Simulation summary

- Mg₃GaN [#221]: r2SCAN, harmonic r2SCAN first phonon gap ω_top/ω_bottom (no gap = 1) 1, vibrational zero-point energy at the r²SCAN level 48.0 meV per atom, S_vib(298 K, r2SCAN) 124.0 J/(mol K)
- MgPbSSe [#160]: r2SCAN meta-GGA lowest zone-centre optic mode frequency (negative when imaginary) 67.70 cm^-1, α_V/3 (300 K) 18.66 10⁻⁶/K, linear thermal expansion coefficient perpendicular to the c axis at 300 K 17.91 10⁻⁶/K, CTE ∥ c at 300 K 20.16 10⁻⁶/K, Grüneisen parameter at 300 K 2.050, heat capacity at constant pressure (300 K) 98.80 J/(mol K)
- FeIr₃ [#139]: r2SCAN meta-GGA E_above_hull 16 meV per atom, cohesive energy E_c 6.61 eV per atom, N(E_F) 0.62 per eV per atom, bare Sommerfeld coefficient 5.84 mJ/(mol K²), ρ 19.05 g cm⁻³, ΔH_f (incl. SOC) -0.101 eV per atom [observed: FeIr3 (chengdeite, Pm-3m): density = 19.3 g/cm³ (X-ray density)]
- Sc₃TlB [#221]: r2SCAN meta-GGA vibrational entropy at 50 K 21.5 J/(mol K), vibrational entropy at 100 K 59.5 J/(mol K), vibrational entropy at 200 K 118.5 J/(mol K), vibrational entropy at 298 K 161.0 J/(mol K), vibrational entropy at 600 K 242.5 J/(mol K), vibrational entropy at 1000 K 305.0 J/(mol K)
- La₆AlGe₂ [#71]: r2SCAN meta-GGA E_above_hull 59 meV per atom, cohesive energy E_c 4.44 eV per atom, N(E_F) 0.62 per eV per atom, bare Sommerfeld coefficient 13.23 mJ/(mol K²), ρ 5.94 g cm⁻³
- Ba₃LaInO₆ [#167]: r2SCAN meta-GGA heat capacity C_v at 50 K 67 J/(mol K), heat capacity C_v at 100 K 141 J/(mol K), heat capacity C_v at 200 K 216 J/(mol K), heat capacity C_v at 298 K 243 J/(mol K), heat capacity C_v at 600 K 266 J/(mol K), heat capacity C_v at 1000 K 272 J/(mol K)
- Y5In [Cmmm]: r2SCAN meta-GGA E_above_hull 66 meV per atom, cohesive energy E_c 4.01 eV per atom, N(E_F) 1.02 per eV per atom, bare Sommerfeld coefficient 14.46 mJ/(mol K²), ρ 5.06 g cm⁻³
- Pd₃Be [#63]: r2SCAN meta-GGA E_above_hull 5 meV per atom, cohesive energy E_c 4.41 eV per atom, N(E_F) 0.30 per eV per atom, bare Sommerfeld coefficient 2.88 mJ/(mol K²), ρ 10.43 g cm⁻³
- Sr₃Pd₄Sn₇ [#12]: r2SCAN meta-GGA E_above_hull 48 meV per atom, cohesive energy E_c 3.83 eV per atom, N(E_F) 0.42 per eV per atom, bare Sommerfeld coefficient 14.0 mJ/(mol K²), ρ 7.49 g cm⁻³, ΔH_f (incl. SOC) -0.641 eV per atom
- NbBS [#164]: r2SCAN+rVV10 E_above_hull 18 meV per atom, cohesive energy E_c 6.44 eV per atom, N(E_F) 0.20 per eV per atom, bare Sommerfeld coefficient 1.41 mJ/(mol K²), ρ 5.33 g cm⁻³
- Y₈Pt [#189]: r2SCAN meta-GGA E_above_hull 37 meV per atom, cohesive energy E_c 4.59 eV per atom, N(E_F) 0.95 per eV per atom, bare Sommerfeld coefficient 20.07 mJ/(mol K²), ρ 5.49 g cm⁻³, ΔH_f (incl. SOC) -0.294 eV per atom
- Ca₂MnVO₆ [#2]: r2SCAN+U E_above_hull 68 meV per atom, N(E_F) 0.016 per eV per atom, bare Sommerfeld coefficient 0.4 mJ/(mol K²), ρ 4.31 g cm⁻³
- NiAs-type manganese arsenide (MnAs): r2SCAN meta-GGA vibrational entropy at 50 K 5.8 J/(mol K), vibrational entropy at 100 K 21.6 J/(mol K), vibrational entropy at 200 K 48.6 J/(mol K), vibrational entropy at 298 K 67.0 J/(mol K), vibrational entropy at 600 K 100.8 J/(mol K), vibrational entropy at 1000 K 126.0 J/(mol K) [observed: standard entropy = 77.1 J/(mol K) (298.15 K)]
- cubic YOF [F-43m]: r2SCAN meta-GGA heat capacity C_v at 50 K 6.6 J/(mol K), heat capacity C_v at 100 K 24.6 J/(mol K), heat capacity C_v at 200 K 50.4 J/(mol K), heat capacity C_v at 298 K 61.8 J/(mol K), heat capacity C_v at 600 K 71.1 J/(mol K), heat capacity C_v at 1000 K 73.5 J/(mol K)
- NiRh₂Pt₉ [#123]: r2SCAN meta-GGA E_above_hull 11 meV per atom, cohesive energy E_c 5.59 eV per atom, N(E_F) 1.19 per eV per atom, bare Sommerfeld coefficient 33.6 mJ/(mol K²), ρ 18.92 g cm⁻³, ΔH_f (incl. SOC) -0.039 eV per atom
- CsHgZnF₆ [#74]: r2SCAN meta-GGA E_above_hull 18 meV per atom, cohesive energy E_c 3.01 eV per atom, N(E_F) 0.28 per eV per atom, bare Sommerfeld coefficient 5.85 mJ/(mol K²), ρ 5.40 g cm⁻³, ΔH_f (incl. SOC) -2.136 eV per atom
- TaMoSi [#69]: PBEsol+DMFT Sommerfeld coefficient 6.774 mJ/(mol K²)
- VAt2Cl [Cmcm]: r2SCAN+rVV10 E_above_hull 42 meV per atom, N(E_F) 0.47 per eV per atom, bare Sommerfeld coefficient 4.40 mJ/(mol K²), ρ 6.37 g cm⁻³, ΔH_f (incl. SOC) -0.797 eV per atom
- amorphous La50Sr50 oxide: r2SCAN+rVV10 (remark: a learned potential made the glass) S_vib(300 K) 3.42 k_B per atom, zero-point energy 44.3 meV per atom
- Ca₅As₂ [#2]: r2SCAN+rVV10 E_above_hull 73 meV per atom, cohesive energy E_c 3.39 eV per atom, N(E_F) 0.11 per eV per atom, bare Sommerfeld coefficient 1.89 mJ/(mol K²), ρ 2.75 g cm⁻³
- jacutingaite (HgPt₂Se₃): r2SCAN meta-GGA E_above_hull 0.0 meV per atom, cohesive energy E_c 3.67 eV per atom, N(E_F) 0.12 per eV per atom, bare Sommerfeld coefficient 1.62 mJ/(mol K²), ρ 10.64 g cm⁻³, ΔH_f (incl. SOC) -0.416 eV per atom [observed: density = 10.9 g/cm³ (jacutingaite, synthetic)]
- La2MgRh2 [P4/mbm]: r2SCAN meta-GGA E_above_hull 69 meV per atom, cohesive energy E_c 4.72 eV per atom, N(E_F) 0.29 per eV per atom, bare Sommerfeld coefficient 3.40 mJ/(mol K²), ρ 7.16 g cm⁻³
- Ba2Nb5O9 [P4/mmm], +1% biaxial strain in the (001) plane: PBEsol+DMFT Sommerfeld coefficient 9.60 mJ/(mol K²)
- rhombohedral perovskite BiAlO₃: r2SCAN meta-GGA α_V/3 (300 K) 7.271 10⁻⁶/K, Grüneisen parameter at 300 K 1.049, heat capacity at constant pressure (300 K) 95.30 J/(mol K), entropy at 298.15 K 98.10 J/(mol K)
- Sr₈As₂N₃ [#12]: r2SCAN+rVV10 E_above_hull 110 meV per atom, cohesive energy E_c 3.71 eV per atom, N(E_F) 0.10 per eV per atom, bare Sommerfeld coefficient 3.0 mJ/(mol K²), ρ 3.95 g cm⁻³
- RuZn₂ [#141]: r2SCAN meta-GGA E_above_hull 62 meV per atom, cohesive energy E_c 3.17 eV per atom, N(E_F) 0.36 per eV per atom, bare Sommerfeld coefficient 2.52 mJ/(mol K²), ρ 9.39 g cm⁻³
- K₄HgP₂ [#166]: r2SCAN+rVV10 vibrational entropy at 50 K 52.5 J/(mol K), vibrational entropy at 100 K 128.8 J/(mol K), vibrational entropy at 200 K 231.7 J/(mol K), vibrational entropy at 298 K 297.5 J/(mol K), vibrational entropy at 600 K 416.5 J/(mol K), vibrational entropy at 1000 K 505.4 J/(mol K)
- FeCu₂Ga₃ [#123]: PBEsol+DMFT Sommerfeld coefficient 3.858 mJ/(mol K²)
- YTc₂O₈ [#164]: r2SCAN+rVV10 E_above_hull 18 meV per atom, cohesive energy E_c 5.72 eV per atom, N(E_F) 0.44 per eV per atom, bare Sommerfeld coefficient 11.6 mJ/(mol K²), ρ 4.19 g cm⁻³
- TaMoW2 [Fm-3m]: PET-OMAD-S (machine-learned potential) lowest zone-centre optic mode frequency (negative when imaginary) 161.5 cm^-1, α_V/3 (300 K) 5.141 10⁻⁶/K, Grüneisen parameter at 300 K 1.634, heat capacity at constant pressure (300 K) 95.24 J/(mol K), entropy at 298.15 K 130.88 J/(mol K)
- La5RuAg4 [P4/mmm]: r2SCAN meta-GGA E_above_hull 59 meV per atom, cohesive energy E_c 3.98 eV per atom, N(E_F) 0.81 per eV per atom, bare Sommerfeld coefficient 19.0 mJ/(mol K²), ρ 7.66 g cm⁻³
- Ag2Pt2US6 [C2/m]: r2SCAN meta-GGA E_above_hull 116 meV per atom, cohesive energy E_c 4.30 eV per atom, N(E_F) 0.06 per eV per atom, bare Sommerfeld coefficient 1.4 mJ/(mol K²), ρ 7.51 g cm⁻³, ΔH_f (incl. SOC) -0.641 eV per atom